We ran DFT-r2SCAN on Y3Zn8 (Immm) and found that its unscreened plasma energy of free electrons is 5.18 eV, its least unscreened plasma energy over polarisations is 4.63 eV, its lowest plasmon is 12.97 eV, its plasmonic quality −ε1/ε2 at 633 nm is 1.0, its sunlight absorbed by an opaque piece is 34 % and its daylight through a 10 nm film is 48 %.

We ran r²SCAN with HSE06 band edges on an arsenic interstitial (As_i) in quartz-type boron arsenate (#152) (under the most favorable growth conditions for the defect) (remark: further charges may be stable) and found that its formation energy with Fermi level at valence band top (charge +3) is -3.21 eV, its formation energy with Fermi level at valence band top (charge +2) is -0.60 eV, its formation energy with Fermi level at valence band top (charge +1) is 2.10 eV, its formation energy with Fermi level at valence band top (charge 0) is 5.51 eV and its formation energy with Fermi level at valence band top (charge -1) is 8.92 eV.

We ran DFT-HSE06 on Fe on Ga's site next to a vacancy of Ga in wurtzite GaN (P63mc) and found that its transition level above valence band (+1/0) is 0.72 eV, its transition level below conduction band (+1/0) is 2.48 eV, its transition level above valence band (0/-1) is 1.43 eV, its transition level below conduction band (0/-1) is 1.76 eV, its transition level above valence band (-1/-2) is 1.83 eV and its transition level below conduction band (-1/-2) is 1.37 eV.

We ran DFT-r2SCAN on Li3LaBi2 (#164) and found that its electron density of states mass is 0.96 m_e, its effective density of conduction states at 300 K is 2.4e+19 per cm³, its distance to the next conduction band is 1.00 eV, its hole mass is 0.35 m_e, its hole density of states mass is 1.1 m_e and its effective density of valence states at 300 K is 2.7e+19 per cm³.

We ran r²SCAN+rVV10 on Ba2Ag3AuBi4 (#115) and found that its absorption of a small sphere in water (400 to 700 nm) is 16 μm²/μm³ and its absorption of a small sphere in water (700 to 1350 nm) is 8.0 μm²/μm³.

When BiCu3Co4O12 (#204) is calculated with r²SCAN+U, the elastic constant (C11) is 453 GPa, the elastic constant (C12) is 138 GPa and the elastic constant (C44) is 115 GPa.

We ran r²SCAN+U on NiV2O4(SeO3)2 (P-1) and found that its elastic constant (C44) is 52.3 GPa, its elastic constant (C55) is 56.2 GPa, its elastic constant (C66) is 43.3 GPa, its elastic constant (C14) is -10.4 GPa, its elastic constant (C15) is 11.7 GPa and its elastic constant (C16) is 2.6 GPa.

We ran DFT-r2SCAN on LaPaPt2Ge2 (#164) and found that its electrons per atom (filled shells, La 5d) is 2.0, its band centre from the Fermi level (filled shells, La 5d) is -2.51 eV, its electrons per atom (filled shells, La 4f) is 0.2, its band centre from the Fermi level (filled shells, La 4f) is -1.59 eV, its electrons per atom (filled shells, Pa 6d) is 2.9 and its band centre from the Fermi level (filled shells, Pa 6d) is -3.40 eV.

When Mn4Pd5Cu (Pmmm) is calculated with DFT-r2SCAN, the volume is 14 Å³ per atom.

We ran DFT-HSE06 on Tl3CrS3 (#11) and found that its theoretical least direct gap is 1.24 eV and its theoretical band gap with spin-orbit coupling is 0.64 eV.

We ran G₀W₀@r²SCAN (with r²SCAN's spin-orbit coupling added) on Ca3AlAs3 (Pnma) and found that its theoretical least direct gap by G0W0 with spin-orbit coupling is 1.73 eV and its theoretical excess of the least direct gap over the band gap by G0W0 with spin-orbit coupling is 0.00 eV.

When Li(NH3)BH4 (lithium borohydride monoammoniate) (#19) is calculated with the RPA on formation and cohesion (on r²SCAN's orbitals), the formation energy by the RPA is -0.345 eV per atom and the cohesive energy by the RPA is 3.15 eV per atom.